Compound; Space group; Theory; Mean atomic volume [Å3/atom]
rhombohedral O1 P1 Y1 Zn1; R3̄m, No. 166; HSE06; 16